Computed values

optB88-vdW run on Cd1 Rb1 Sb1 (P4/nmm, tetragonal) finished: volume of the unit cell = 206.1 Å³, number of formula units Z = 2, volume per atom = 34.36 Å³
r2SCAN+U run on Cs2 O13 Ti2 U3 (R-3m, rhombohedral) finished: conventional cell volume (hexagonal axes, Z = 3) = 1123 Å³
r²SCAN run on Al1 Ir6 Ti5 (Immm, orthorhombic) finished: cell volume (Z = 2) = 351.1 Å³
MACE-MPA-0 (machine-learned potential) run on Au5 Sb1 (R32, rhombohedral) finished: unit-cell volume (hexagonal axes, 18 atoms) = 346.7 Å³
LDA run on Cl6 K2 Pb1 Sn1 (R3, rhombohedral) finished: unit-cell volume (hexagonal axes, Z = 3) = 887.9 Å³, volume per atom = 29.60 Å³
r²SCAN run on Be6 O8 Si1 (P-42m, tetragonal) finished: unit cell volume = 113.2 Å³, number of atoms in the cell = 15
optB88-vdW run on Ca1 Ge1 H1 In1 (P3m1, trigonal) finished: cell volume = 81.71 Å³, number of formula units Z = 1
r²SCAN run on Rh1 Ru1 Sn1 Ti1 (F-43m, cubic) finished: volume of the conventional unit cell = 248.8 Å³, number of atoms in the cell = 16
r²SCAN run on Mg2 S1 Se1 (P-4m2, tetragonal) finished: cell volume V = 97.76 Å³, number of atoms in the cell = 4
Stillinger-Weber (force field) run on Hg4 S5 Zn1 (I-4m2, tetragonal) finished: cell volume = 479.1 Å³, number of formula units Z = 2, volume per atom = 23.95 Å³
PBEsol run on Ni1 Pt1 Si2 (P4mm, tetragonal) finished: unit cell volume = 51.59 Å³, number of atoms in the cell = 4
LDA run on Co3 Pd1 Si8 (Pmmm, orthorhombic) finished: volume of the conventional unit cell = 156.1 Å³, number of formula units Z = 1